DFT results

tetragonal La7GaN4 (space group P4/mmm, tetragonal) by DFT-r2SCAN → total spin moment 0.00 μB/formula unit